DFT results

SiO2 (#20) was studied in Vashishta (force field), where its volume of the conventional unit cell (Z = 8) equals 344.9 Å³.
Within MS2, Cd2Y (#227) is found to have a conventional cell volume (24 atoms) of 563.0 Å³.
Within rev-vdW-DF2, Si2CGe (#156) is found to have a volume of the conventional unit cell of 177.4 Å³ and a number of formula units Z of 3.
Within optB88-vdW, Ag5SbS4 (Cmc21) is found to have a unit-cell volume of 856.4 Å³ and a number of formula units Z of 4.
Th3Si2 (P4/mbm) was studied in r²SCANh, where its unit cell volume equals 257.4 Å³ and its number of atoms in the cell equals 10.
Within GGA-PBEsol, Ti6In2O (#225) is found to have a cell volume (Z = 4) of 563.0 Å³.
Ti3S4SeTe (#156) was studied in rev-vdW-DF2, where its unit cell volume equals 183.4 Å³, its number of formula units Z equals 1 and its volume per atom equals 20.37 Å³.
Within HSE06, Sn2STe (Pmc21) is found to have a cell volume of 238.4 Å³ and a number of formula units Z of 2.
Hg2ZnN2 (#139) was studied in GGA-PBE, where its conventional cell volume equals 159.1 Å³ and its number of atoms in the cell equals 10.
K5NaSe3 (P-62m) was studied in PET-OMat-S (machine-learned potential), where its cell volume equals 340.3 Å³ and its number of formula units Z equals 1.
MnMg3Se4 (#111) was studied in r²SCAN, where its volume of the unit cell (8 atoms) equals 208.4 Å³.
Within optB88-vdW, Ca2Cd3Se4Te (#8) is found to have a unit cell volume of 522.4 Å³, a number of formula units Z of 2 and a volume per atom of 26.12 Å³.
Within PET-MAD-S 1.6+D3(BJ) (machine-learned potential), Rb2I3BrF2 (#25) is found to have a volume of the conventional unit cell (Z = 1) of 263.8 Å³.
Within r²SCAN, Sr2O(O3) (Cm) is found to have a cell volume V (12 atoms) of 189.7 Å³ and a volume per atom of 15.81 Å³.
BeAlNi2 (Fm-3m) was studied in PET-OMAD-S (machine-learned potential), where its cell volume V (Z = 4) equals 165.4 Å³.
Mn5Si3-type Zr5Si3 (P63/mcm) was studied in r²SCAN, where its unit cell volume equals 308.6 Å³, its number of atoms in the cell equals 16 and its volume per atom equals 19.29 Å³.
ZrGe (#225) was studied in GGA-PBEsol (remark: doubtful), where its unit cell volume (Z = 4) equals 158.3 Å³ and its volume per atom equals 19.79 Å³.
CdSnSiO5 (C2/c) was studied in GGA-PBEsol, where its unit cell volume (32 atoms) equals 391.6 Å³.
Y-124 (Ba2YCu4O8) was studied in revTPSS, where its cell volume equals 397.8 Å³ and its number of atoms in the cell equals 30.
BaPbZrNbO6 (#47) was studied in MACE-MPA-0 (machine-learned potential), where its unit cell volume (Z = 1) equals 146.8 Å³.
Within r²SCAN, MnFeZn4 (P4/mmm) is found to have a unit cell volume of 81.42 Å³ and a number of formula units Z of 1.
Ba2CuO2F (R-3m) was studied in r²SCAN, where its cell volume V (hexagonal axes, 18 atoms) equals 387.2 Å³.
Within GGA-PBEsol, BeZnTe2 (#160) is found to have a unit cell volume (hexagonal axes, 12 atoms) of 300.0 Å³.
NaLaOs4P4 (#123) was studied in r²SCAN+rVV10, where its cell volume V (Z = 1) equals 166.7 Å³.
K2NbRuO6 (#225) was studied in r²SCAN, where its volume of the unit cell (Z = 4) equals 485.4 Å³ and its volume per atom equals 12.14 Å³.
Within HSE06, Ba6Bi3Se2 (I4/mmm) is found to have a volume of the unit cell of 1024 Å³ and a number of atoms in the cell of 22.
perovskite CsCdF3 was studied in PET-MAD-S 1.6 (machine-learned potential), where its cell volume equals 89.46 Å³, its number of atoms in the cell equals 5 and its volume per atom equals 17.89 Å³.
HfTiC2 (#166) was studied in GGA-PBE, where its volume of the conventional unit cell (hexagonal axes) equals 136.7 Å³ and its number of formula units Z equals 3.
Within LDA, Sc3IrGaAl2Ge2 (#38) is found to have a unit-cell volume of 299.4 Å³, a number of atoms in the cell of 18 and a volume per atom of 16.63 Å³.
ordered Sn0.25Ge0.625Si0.125 (#6) was studied in GGA-PBE, where its cell volume V (16 atoms) equals 423.9 Å³.
Cs2RbScF6 (Fm-3m) was studied in SevenNet-0 (machine-learned potential), where its volume of the conventional unit cell (40 atoms) equals 863.4 Å³ and its volume per atom equals 21.59 Å³.
Within r²SCAN, Ni4BeAs (#174) is found to have a cell volume V (18 atoms) of 192.8 Å³.